Calculated properties

formula & space group & theory & result \\
\hline
VIrRhCo & P2/m & BEEF-vdW & cell volume (Z = 1) 52.26 Å³; volume per atom 13.07 Å³ \\
RbPb$_{2}$SbTe & R3m & r2SCAN+rVV10 & conventional cell volume (hexagonal axes) 560.7 Å³; number of atoms in the cell 15; volume per atom 37.38 Å³ \\
C$_{10}$H$_{14}$Cl$_{2}$N$_{4}$O$_{7}$P$_{2}$ & C2/c & r2SCAN+rVV10 & volume of the conventional unit cell 1591 Å³; number of formula units Z 4 \\
SiBr$_{4}$ & I-43m & r2SCAN+D3(BJ) & unit cell volume 390.5 Å³; number of formula units Z 2; volume per atom 39.05 Å³ \\
Li$_{6}$UO$_{6}$ & R-3m & DFT-r2SCAN & unit cell volume (hexagonal axes, 39 atoms) 445.8 Å³ \\
PdPt$_{5}$Ge$_{3}$ & Amm2 & PET-MAD-S 1.6 (machine-learned potential) & cell volume V 280.7 Å³; number of atoms in the cell 18 \\
Hf3SnS8 & I-42m & DFT-PBE & cell volume 500.9 Å³; number of formula units Z 2; volume per atom 20.87 Å³ \\
Li$_{16}$Zn$_{8}$Ge$_{8}$O$_{31}$(O$_{2}$) & P1 & DFT-r2SCAN & conventional cell volume 702.6 Å³; number of atoms in the cell 65 \\